Computed values

Q: What does r2SCAN + SOC give for famatinite-type AsCu3Se4 (remark: The undoped crystal's own electrons and holes change the coefficient by 10 μV/K or more up to 10²¹ per cm³ at 300 K, up to 10²¹ at 600 K and up to 10²¹ at 900 K, and the second set's often at heavier doping and lower temperature too. Those values hang on the overlap, and on giving electrons and holes the same relaxation time. r2SCAN can close a real gap. HSE06 gives these bands no gap)?
A: The Seebeck coefficient S of the undoped material at 300 K is 22 uV/K, the Seebeck coefficient S of the undoped material at 600 K is 35 uV/K and the Seebeck coefficient S of the undoped material at 900 K is 43 uV/K.

Task: estimate the r2SCAN + SOC result for Ag2CdSnS4 in Pmn21 (remark: The undoped crystal's own electrons and holes change the coefficient by 10 μV/K or more up to 10¹⁹ per cm³ at 900 K, and the second set's often at heavier doping and lower temperature too. Those values hang on the gap, and on giving electrons and holes the same relaxation time. r2SCAN usually makes a gap too narrow. HSE06 gives these bands a gap of 1.41 eV).
Answer: Seebeck coefficient along a at zero doping and T = 600 K -293 uV/K, Seebeck coefficient along a at zero doping and T = 900 K -214 uV/K, undoped b-axis Seebeck coefficient at 600 K -606 uV/K, undoped b-axis Seebeck coefficient at 900 K -417 uV/K, thermopower S (undoped, c direction, 600 K) -565 uV/K and thermopower S (undoped, c direction, 900 K) -379 uV/K

Task: estimate the r2SCAN + SOC result for monoclinic BiCuSe3Sr in P2_1/m (remark: The undoped crystal's own electrons and holes change the coefficient by 10 μV/K or more up to 10¹⁸ per cm³ at 300 K, up to 10¹⁹ at 600 K and up to 10²⁰ at 900 K, and the second set's often at heavier doping and lower temperature too. Those values, of which some even have their sign reversed, hang on the gap, and on giving electrons and holes the same relaxation time. r2SCAN usually makes a gap too narrow. HSE06 gives these bands a gap of 0.93 eV).
Answer: Seebeck coefficient S of the undoped material at 300 K -295 uV/K, Seebeck coefficient S of the undoped material at 600 K -148 uV/K and Seebeck coefficient S of the undoped material at 900 K -98 uV/K

Q: What does r2SCAN + SOC give for monoclinic Ba3CaSr2Te6 in C2/m?
A: The S (undoped, highest-σ direction, 900 K) is -309 uV/K, the undoped Seebeck coefficient along the second-best conducting direction at 900 K is -301 uV/K and the intrinsic S at T = 900 K along the principal axis with the smallest σ is -292 uV/K.

Task: estimate the HSE06 + SOC result for orthorhombic Ag2BiO3 in Pnn2.
Answer: Seebeck coefficient along a at zero doping and T = 900 K 315 uV/K, undoped b-axis Seebeck coefficient at 900 K 493 uV/K and thermopower S (undoped, c direction, 900 K) 433 uV/K

Task: estimate the HSE06 + SOC result for monoclinic AsBe2Ge2P3 in C2.
Answer: S (undoped, highest-σ direction, 900 K) 113 uV/K, undoped Seebeck coefficient along the second-best conducting direction at 900 K 2 uV/K and intrinsic S at T = 900 K along the principal axis with the smallest σ 156 uV/K

Task: estimate the r2SCAN + SOC result for Rb2Au3Tl in Pmma (remark: The undoped crystal's own electrons and holes change the coefficient by 10 μV/K or more up to 10²⁰ per cm³ at 300 K, up to 10²⁰ at 600 K and up to 10²¹ at 900 K, and the second set's often at heavier doping and lower temperature too. Those values, of which some even have their sign reversed, hang on the overlap, and on giving electrons and holes the same relaxation time. r2SCAN can close a real gap. HSE06 gives these bands no gap).
Answer: thermopower S (undoped, c direction, 300 K) -9 uV/K, thermopower S (undoped, c direction, 600 K) -26 uV/K and thermopower S (undoped, c direction, 900 K) -43 uV/K

Q: What does r2SCAN + SOC give for tetragonal Cu2La2O2SSe in P4mm?
A: The Seebeck coefficient along a at zero doping and T = 900 K is -384 uV/K and the thermopower S (undoped, c direction, 900 K) is -221 uV/K.

Q: What does HSE06 + SOC give for AgP3Se6 in C2?
A: The Seebeck coefficient S of the undoped material at 900 K is 25 uV/K.

Task: estimate the HSE06 + SOC result for CuGaSeS in Cc.
Answer: Seebeck coefficient S of the undoped material at 900 K -610 uV/K

Q: What does HSE06 + SOC give for rhombohedral Ge4Se3Te in R3m?
A: The Seebeck coefficient S of the undoped material at 300 K is -58 uV/K, the Seebeck coefficient S of the undoped material at 600 K is -31 uV/K and the Seebeck coefficient S of the undoped material at 900 K is -17 uV/K.

Q: What does r2SCAN + SOC give for HgZnTe2 in Pmn21 (remark: The undoped crystal's own electrons and holes change the coefficient by 10 μV/K or more up to 10¹⁸ per cm³ at 600 K and up to 10¹⁹ at 900 K, and the second set's often at heavier doping and lower temperature too. Those values, of which some even have their sign reversed, hang on the gap, and on giving electrons and holes the same relaxation time. r2SCAN usually makes a gap too narrow. HSE06 gives these bands a gap of 0.69 eV)?
A: The Seebeck coefficient along a at zero doping and T = 600 K is -165 uV/K, the Seebeck coefficient along a at zero doping and T = 900 K is -103 uV/K and the undoped b-axis Seebeck coefficient at 900 K is -185 uV/K.